## orthorhombic RuPt3 [Pmmm]
PBEsol+DMFT results
Sommerfeld parameter γ: 14.816 mJ/(mol K²)

## trigonal LaPt2PdSi2(10-10) surface [P-3m1], thickness t = 10.9 Å
PBEsol+DMFT results
Sommerfeld parameter γ: 6.042 mJ/(mol K²)